{"formula": "Ga6PN3Sb2", "sg": "Cm, monoclinic", "xc": "r²SCAN", "cell volume per atom [A^3/atom]": 18.9}